K2O4SrZn2 (space group C2/m) by the study of doping limits (r2SCAN, against HSE06's band edges) -> n-type doping limit below the conduction band minimum 0.01 eV, p-type dopability limit above the valence band edge 1.01 eV
BaLiSb (space group P6_3/mmc) by the study of doping limits (r2SCAN, against HSE06's band edges) -> n-type doping limit below the conduction band minimum -0.46 eV
Ag2GeMgTe4 (space group I-42m) by the study of doping limits (r2SCAN+rVV10, against HSE06's band edges) -> n-type doping limit below the conduction band minimum 0.37 eV, p-type dopability limit above the valence band edge -0.04 eV, larger of the doping-limit offsets EC − E_lim(n) and E_lim(p) − EV 0.37 eV